## Sr2Pd6BAs (space group R-3m)
r²SCAN results
mean interband ε″ (800–2500 nm): 30

## Mn2Pt3Cu3 (space group Pmmm)
r²SCAN results
net magnetization: 0.00 μB/atom

## ordered InAs0.5P0.5 (space group P-4m2)
r2SCAN + spin-orbit coupling results
remark: The undoped crystal's own electrons and holes change the coefficient by 10 μV/K or more up to 10¹⁸ per cm³ at 600 K and up to 10¹⁹ at 900 K, and the second set's often at heavier doping and lower temperature too. Those values hang on the gap, and on giving electrons and holes the same relaxation time. r2SCAN usually makes a gap too narrow. HSE06 gives these bands a gap of 0.81 eV
intrinsic σ/τ at 300 K: 4.3e-05 ×10¹⁸ per Ω m s
intrinsic σ/τ at 600 K: 0.020 ×10¹⁸ per Ω m s
intrinsic σ/τ at 900 K: 0.20 ×10¹⁸ per Ω m s

## Na2PdCl6 (space group R-3)
PET-MAD-S 1.6+D3(BJ) (machine-learned potential) results
E_f: -1.31 eV atom⁻¹